Crystal & Space group & Method & Result \\
\hline
NbVF$_{8}$ & Cmmm, #65 & r2SCAN+U & unit cell volume 250.8 Å³; number of formula units Z 2 \\
MgGeS$_{3}$ & P2$_{1}$/c, #14 & r2SCAN+rVV10 & unit cell volume 486.4 Å³; number of atoms in the cell 20; volume per atom 24.32 Å³ \\
scheelite-type AgTcO4 & I41/a & r2SCAN meta-GGA & unit cell volume 324.7 Å³; number of atoms in the cell 24 \\
Si6GeC5 & P31m & PET-MAD-S 1.6+D3(BJ) (machine-learned potential) & unit cell volume (12 atoms) 139.4 Å³ \\